Q: What does r²SCAN give for stannite Cu2MnSnS4 (I-42m) (remark: other calculations of this phase find no net moment)?
A: The total spin moment per formula unit is 4.96 μB.

Task: estimate the r²SCAN+U+rVV10 result for TlIn₂TiBr₆ (P1̄).
Answer: total spin moment 1.0 μB/formula unit

Task: estimate the r²SCAN+U result for SrCr₄O₆ (P2₁/m) (remark: the magnetic order is undecided).
Answer: net moment 0.00 μB/formula unit

Q: What does GGA-PBE give for CuZn₃O₄ (C2/m) (remark: another spin order may be lower)?
A: The net moment per formula unit is 0.99 μB.

Task: estimate the GGA-PBEsol result for Ba₂Ge₃AsF₂ (P4mm).
Answer: net magnetic moment 0.00 μB per formula unit

Q: What does GGA-PBEsol give for Ag₃ZnIn (P2₁3)?
A: The total magnetic moment is 0.00 μB/formula unit.

Q: What does r²SCAN give for KAl(CO₃)₂ (R3̄c)?
A: The net moment per formula unit is 0.00 μB.

Q: What does r²SCAN give for CaBi₃Ru₄O₁₄ (C2)?
A: The magnetic moment is 0.68 μB/formula unit.